* Ti2MoZn (space group P4/mmm): r²SCAN+rVV10 bulk modulus 143 GPa
* rhenium cobalt boride ReCoB (space group Pnma, #62): r2SCAN meta-GGA bulk modulus 374 GPa
* barium gold tin germanide Ba2Au4SnGe3 (space group P-4m2, #115): r2SCAN meta-GGA bulk modulus 72 GPa
* WCu7 intermetallic (space group Fm-3m, #225): GFN1-xTB (tight binding) bulk modulus 87 GPa